Computed values

[DFT (r2SCAN)] PuRuB₄ (Cmmm, No. 65) (remark: not the ground state): cell volume (Z = 4) = 246.4 Å³
[DFT (r2SCAN)] Sc₃TaN₄ (Pm-3m, No. 221): cell volume = 87.68 Å³, number of formula units Z = 1
[PBEsol+D3] ordered Sr₀.₇₅Ca₀.₂₅S (P4/mmm, No. 123): cell volume (8 atoms) = 202.0 Å³, volume per atom = 25.25 Å³
[DFT (PBEsol)] NbRuAu (Cmcm, No. 63): cell volume (12 atoms) = 191.5 Å³
[r2SCAN+rVV10] LaGe2 (P6/mmm): cell volume (3 atoms) = 71.55 Å³
[DFT-LDA] KGeI₃ (R3m, No. 160): cell volume (hexagonal axes) = 564.8 Å³, number of formula units Z = 3
[r2SCAN+rVV10] BeSn₂Br₆ (C2/c, No. 15): cell volume = 1106 Å³, number of atoms in the cell = 36
[DFT (PBEsol)] PbHgS₂ (C2/m, No. 12): cell volume (8 atoms) = 191.6 Å³
[r2SCAN+rVV10] SrNiS3 (P63/mmc): cell volume = 199.1 Å³, number of formula units Z = 2
[PET-MAD-S 1.6 (machine-learned potential)] B₄Sb₃As (P-43m, No. 215): cell volume (8 atoms) = 135.1 Å³
[DFT (r2SCAN)] SrAl₂Te₂SeS (R3m, No. 160): cell volume (hexagonal axes) = 658.4 Å³, number of atoms in the cell = 21
[HSEsol] GdBiFe₂O₆ (Pmn2₁, No. 31): cell volume (20 atoms) = 228.2 Å³, volume per atom = 11.41 Å³
[DFT (r2SCAN)] Cu₂SnS₃ (Imm2, No. 44): cell volume (12 atoms) = 239.8 Å³
[DFT (r2SCAN)] TaNbReIn (P4/nmm, No. 129): cell volume = 149.0 Å³, number of atoms in the cell = 8
[DFT (r2SCAN)] Be12SiB6 (P3m1): cell volume = 150.9 Å³, number of atoms in the cell = 19
[DFT (PBEsol)] Hf₃TiO₈ (R-3m, No. 166): cell volume (hexagonal axes) = 367.1 Å³, number of formula units Z = 3
[r2SCAN+D3(BJ)] cubic LaAlO₃: cell volume (5 atoms) = 53.66 Å³
[AM05] VNbCN (P3m1): cell volume = 38.40 Å³, number of atoms in the cell = 4
[DFT (r2SCAN)] monoclinic Cs₂CdI₄ (P2₁/m, No. 11): cell volume (Z = 2) = 708.6 Å³, volume per atom = 50.61 Å³
[HSEsol] Nb₄N₅ (I4/m, No. 87): cell volume (18 atoms) = 195.7 Å³
[r2SCAN+rVV10] LiAcMo₆Se₆S₂ (P-1, No. 2): cell volume = 646.1 Å³, number of atoms in the cell = 32
[DFT (r2SCAN)] Pb₂Si₃ (R-3m, No. 166): cell volume (hexagonal axes, 30 atoms) = 830.6 Å³
[DFT (r2SCAN)] Sc2BeB2C (P-6m2): cell volume (Z = 1) = 60.60 Å³
[DFT (r2SCAN)] Mg₃OsO₆ (Ia-3, No. 206): cell volume (80 atoms) = 852.0 Å³